Computed values

Compound	Space group	Functional	Result
Ti2MnFeIr2Al2	P-4m2, #115	r2SCAN with spin–orbit coupling	orbital moment per Ti atom (M ∥ c) -0.007 Bohr magnetons
HfCoRhIn	F-43m, #216	r2SCAN with spin–orbit coupling	orbital moment per Co atom (M ∥ c) 0.066 Bohr magnetons; orbital moment per Rh atom (M ∥ c) 0.021 Bohr magnetons; orbital moment of Co for a-axis magnetisation 0.063 Bohr magnetons
Zr3Co2Zn	P4/mmm, #123	r2SCAN with spin–orbit coupling	orbital moment per Co atom (M ∥ c) 0.053 Bohr magnetons; orbital moment of Co for a-axis magnetisation 0.053 Bohr magnetons
AlCrF5	Immm, #71	r2SCAN with spin–orbit coupling	m_orb(Cr) for M ∥ b -0.035 Bohr magnetons; orbital moment of Cr for a-axis magnetisation -0.025 Bohr magnetons
FeCoPt3	P2_1/m, #11	r2SCAN with spin–orbit coupling	m_orb(Co) for M ∥ b 0.050 Bohr magnetons
CoNi2Cu2	P-3m1	r2SCAN with spin–orbit coupling	orbital moment per Co atom (M ∥ c) 0.076 Bohr magnetons; orbital moment per Ni atom (M ∥ c) 0.045 Bohr magnetons; orbital moment of Ni for a-axis magnetisation 0.042 Bohr magnetons
MnZrTe3	P2_1/m, #11	r2SCAN with spin–orbit coupling	orbital magnetic moment of zirconium with spins along [0.16 0 1] -0.001 Bohr magnetons; m_orb(Zr) for M ∥ b -0.003 Bohr magnetons
Ti3TaCo2	P4/mmm, #123	r2SCAN with spin–orbit coupling	orbital moment per Ta atom (M ∥ c) -0.002 Bohr magnetons; orbital moment per Co atom (M ∥ c) 0.043 Bohr magnetons; μ_orb of Ta (spins ∥ [110]) 0.006 Bohr magnetons; μ_orb of Co (spins ∥ [110]) 0.043 Bohr magnetons